With r2SCAN+rVV10, we obtain for monoclinic MgPbBaTe<sub>3</sub> (P2<sub>1</sub>/m) a ΔE<sub>hull</sub> of 52 meV/atom, a cohesive energy E<sub>c</sub> of 3.60 eV/atom, a mass density of 5.58 g/cc and an energy of formation including the spin-orbit interaction of -1.126 eV/atom.
Calculations on orthorhombic RuOCl<sub>2</sub> (Immm) with r2SCAN+rVV10 yield a hole eff. mass (b direction) of 0.19 mₑ, a m<sub>h</sub>* (∥ a) of 12 mₑ and a hole effective mass along the c axis of 28 mₑ.
Calculations on a SrH<sub>2</sub> (001)/CaPtO<sub>3</sub> (010) junction with r2SCAN+rVV10 with HSE06 band edges yield a valence-band edge of SrH<sub>2</sub> above that of CaPtO<sub>3</sub> of 1.67 eV and a conduction-band edge of SrH<sub>2</sub> above that of CaPtO<sub>3</sub> of 2.77 eV.
With r²SCAN, we obtain for CoNi3H6 (P1) an incompressibility of 99 GPa.